Within r2SCAN with HSE06 band edges, Er_Si in zinc blende GeSi (space group F-43m, no. 216) (remark: 4f levels left out) is found to have a transition level above valence band (0/-1) of 0.55 eV and a transition level below conduction band (0/-1) of 0.55 eV.
WCoCa2O6 (space group R3, no. 146) was studied in r2SCAN+U and HSE06, where its largest longitudinal e equals 4.63 C/m², its largest longitudinal d equals 40.0 pC/N, its largest shear d equals 35.8 pC/N, its size of hydrostatic d equals 24.7 pC/N, its largest longitudinal g equals 74.1 mV m/N and its largest thickness coupling k2 equals 28.4 %.
hexagonal Ru (0001) deposited on rhombohedral InGaZnO4 (11-20) was studied in r2SCAN+rVV10 (remark: this method failed a lab check: work of separation), where its work of separation equals 1.76 J/m².
The (01-11) surface of U2C2Se (space group P-3m1, no. 164) was studied in r2SCAN+rVV10, where its surface energy equals 1.27 J/m².